Calculated properties

We ran r²SCAN on MoPt2-type VNi2 (+1.6% biaxial strain in the (010) plane, other dimensions held) (remark: without LO-TO splitting) and found that its top optical phonon is 262 cm⁻¹.
When NiAs-type RhBi is calculated with HSE06 (remark: without LO-TO splitting), the top optical phonon is 220 cm⁻¹.
When Cd4HgSeTe4 (I-4, tetragonal) (+2.4% uniaxial strain along [110], other dimensions held) is calculated with PET-MAD-S 1.6 (machine-learned potential) (remark: without LO-TO splitting), the top optical phonon is 158 cm⁻¹.
When monoclinic benzene (C6H6) (at 1.5 GPa) is calculated with HSE06+D3 (remark: without LO-TO splitting), the top optical phonon is 3230 cm⁻¹.